Bi2CsS4Tl in P2/m was studied in DFT (r2SCAN), where its ΔEf equals -0.69 eV atom⁻¹.

Within PET-OMAD-S (machine-learned potential), SnGe in F-43m (-3% biaxial strain in the (001) plane) is found to have an energy difference ΔE with respect to the unstrained lattice of 12.49 meV/atom and an average in-plane stress (tensile positive) of -2.315 GPa.

Within DFT (r2SCAN), PbS in I4/m is found to have a magnetic moment of 0.00 Bohr magnetons per atom.

In experiments on BaGeO3 (hexagonal), the density is 4.73 g/cm³. barium germanate in Cmc21 was studied in hybrid DFT (HSE06), where its computed lowest direct bandgap equals 5.04 eV and its ρ_calc equals 4.86 g/cm^3.